Calculated properties

With PBEsol+DMFT, we obtain for Mg2TiSiN4 (space group Pm) a largest long-lived d-shell local moment in the paramagnetic state of 0.000 Bohr magnetons and a max. d-shell μ_inst of 1.322 Bohr magnetons.
With PBEsol+DMFT, we obtain for a (001)-oriented surface of VP4 (space group C2/m) (film thickness 4.9 Å) a largest long-lived d-shell local moment in the paramagnetic state of 0.325 Bohr magnetons, a max. d-shell μ_inst of 1.870 Bohr magnetons and a mass enhancement m*/m of 1.143.
With PBEsol+DMFT, we obtain for the (110) surface of BaVS3 (space group Cmc21) (23.0 Å film) a largest long-lived d-shell local moment in the paramagnetic state of 0.827 Bohr magnetons, a max. d-shell μ_inst of 1.864 Bohr magnetons and a mass enhancement m*/m of 1.666.
With PBEsol+DMFT, we obtain for Nb3Rh (space group Fm-3m) a largest long-lived d-shell local moment in the paramagnetic state of 0.094 Bohr magnetons, a max. d-shell μ_inst of 1.736 Bohr magnetons and a mass enhancement m*/m of 1.121.
Calculations on ZrTiCoSi2 (space group I-4m2) with PBEsol+DMFT yield a largest long-lived d-shell local moment in the paramagnetic state of 0.429 Bohr magnetons, a max. d-shell μ_inst of 1.649 Bohr magnetons and a mass enhancement m*/m of 1.380.
With PBEsol+DMFT, we obtain for NbV5N3 (space group Cm) a largest long-lived d-shell local moment in the paramagnetic state of 0.176 Bohr magnetons, a max. d-shell μ_inst of 1.825 Bohr magnetons and a mass enhancement m*/m of 1.293.
With PBEsol+DMFT, we obtain for MgTiFe4 (space group F-43m) (ε_[111] = -0.5%, uniaxial) a largest long-lived d-shell local moment in the paramagnetic state of 0.887 Bohr magnetons, a max. d-shell μ_inst of 1.954 Bohr magnetons and a mass enhancement m*/m of 2.209.
With PBEsol+DMFT, we obtain for Al4HfTiO10 (space group Amm2) a largest long-lived d-shell local moment in the paramagnetic state of 0.000 Bohr magnetons and a max. d-shell μ_inst of 1.171 Bohr magnetons.